Formula, Symmetry, Method, Remark, Magnetic moment [μB/formula unit]
MnFeGa2, P4/mmm, r2SCAN meta-GGA, other calculations of this phase find no net moment, 5.66
Mg3UN4, P2/c, r2SCAN meta-GGA, -, 0.00
bismuth oxyselenide, "I4/mmm, No. 139", HSE06 hybrid DFT, -, 0.00
Al6(C3H8N6)F20·2H2O, "P1, No. 1", r2SCAN+rVV10, -, 0.00
Cu2Hf2O5, P1, r2SCAN meta-GGA, -, 0.00
LiCu7In8Te16, "I-4, No. 82", HSEsol, -, 0.00
NbCr3C4, "Pm-3m, No. 221", SCAN+rVV10, another spin order may be lower, 6.47
CsLiTcI6, "P312, No. 149", r2SCAN+rVV10, -, 0.00
Fe2ZnSn4, R-3m, HISS, not the ground state, 4.98
Co6PtNi, "C2/m, No. 12", GGA-PBEsol, -, 11.09
Ir3CoSi2, Pmc21, GGA-PBEsol, -, 0.44
Sc2Ni9Ga, "P4/mmm, No. 123", HSEsol, another spin order may be lower, 2.34